crystal; space group; theory; result
tetragonal HgZnTe2; I-42d; r²SCAN+rVV10; "vibrational contribution to the free energy at 50 K 17 meV/atom; vibrational contribution to the free energy at 100 K 9 meV/atom; vibrational contribution to the free energy at 200 K -23 meV/atom; vibrational contribution to the free energy at 298 K -67 meV/atom; vibrational contribution to the free energy at 600 K -244 meV/atom; vibrational contribution to the free energy at 1000 K -539 meV/atom"
monoclinic SrMg2Ga2N4; Cm; r2SCAN; "vibrational contribution to the free energy at 50 K 67 meV/atom; vibrational contribution to the free energy at 100 K 66 meV/atom; vibrational contribution to the free energy at 200 K 57 meV/atom; vibrational contribution to the free energy at 298 K 42 meV/atom; vibrational contribution to the free energy at 600 K -43 meV/atom; vibrational contribution to the free energy at 1000 K -209 meV/atom"
monoclinic LiGeTaO5; P2_1/c; r2SCAN; "vibrational contribution to the free energy at 50 K 74 meV/atom; vibrational contribution to the free energy at 100 K 72 meV/atom; vibrational contribution to the free energy at 200 K 64 meV/atom; vibrational contribution to the free energy at 298 K 48 meV/atom; vibrational contribution to the free energy at 600 K -34 meV/atom; vibrational contribution to the free energy at 1000 K -197 meV/atom"
tetragonal In2AlAs3; I-4m2; r²SCAN+rVV10; "vibrational contribution to the free energy at 50 K 32 meV/atom; vibrational contribution to the free energy at 100 K 27 meV/atom; vibrational contribution to the free energy at 200 K 7 meV/atom; vibrational contribution to the free energy at 298 K -23 meV/atom; vibrational contribution to the free energy at 600 K -160 meV/atom; vibrational contribution to the free energy at 1000 K -400 meV/atom"
Heusler ScAu2Al; -; r2SCAN; "vibrational contribution to the free energy at 50 K 22 meV/atom; vibrational contribution to the free energy at 100 K 14 meV/atom; vibrational contribution to the free energy at 200 K -16 meV/atom; vibrational contribution to the free energy at 298 K -56 meV/atom; vibrational contribution to the free energy at 600 K -225 meV/atom; vibrational contribution to the free energy at 1000 K -507 meV/atom"
tetragonal LiTlO2; I4_1/amd; r2SCAN; "vibrational contribution to the free energy at 50 K 43 meV/atom; vibrational contribution to the free energy at 100 K 39 meV/atom; vibrational contribution to the free energy at 200 K 23 meV/atom; vibrational contribution to the free energy at 600 K -124 meV/atom; vibrational contribution to the free energy at 1000 K -342 meV/atom"
monoclinic Sr2InRuO6; P2_1/c; r2SCAN; "vibrational contribution to the free energy at 50 K 57 meV/atom; vibrational contribution to the free energy at 100 K 55 meV/atom; vibrational contribution to the free energy at 200 K 44 meV/atom; vibrational contribution to the free energy at 298 K 24 meV/atom; vibrational contribution to the free energy at 600 K -74 meV/atom; vibrational contribution to the free energy at 1000 K -260 meV/atom"
orthorhombic BaAu2GeS4; I222; r²SCAN+rVV10; "vibrational contribution to the free energy at 50 K 32 meV/atom; vibrational contribution to the free energy at 100 K 26 meV/atom; vibrational contribution to the free energy at 200 K 2 meV/atom; vibrational contribution to the free energy at 298 K -32 meV/atom; vibrational contribution to the free energy at 600 K -177 meV/atom; vibrational contribution to the free energy at 1000 K -429 meV/atom"